First-principles data

BaMg7O8 (P-6m2)
functional: r2SCAN meta-GGA
unit cell volume (16 atoms): 177.5 Å³

tetragonal CdAu2O4 (I41/a)
functional: r2SCAN+U
unit cell volume: 356.2 Å³
number of atoms in the cell: 28
volume per atom: 12.72 Å³

cubic NaCdP (F-43m)
functional: DFT (PBEsol)
unit cell volume: 253.5 Å³
number of atoms in the cell: 12

trigonal RaSi4O9 (P321)
functional: HSE06 hybrid DFT
unit cell volume (Z = 3): 504.4 Å³

CH3Cl (Cmc21)
functional: DFT-LDA
unit cell volume (20 atoms): 198.5 Å³

rhombohedral Ti3Fe5Ge2 (R-3m)
functional: r2SCAN meta-GGA
unit cell volume (hexagonal axes): 359.1 Å³
number of formula units Z: 3

NaZnF3 (Pm-3m)
functional: DFT (PBE)
unit cell volume (5 atoms): 66.35 Å³
volume per atom: 13.27 Å³

CrNi3 (P63/mmc)
functional: DFT (PBEsol)
remark: not the ground state
unit cell volume (Z = 2): 84.90 Å³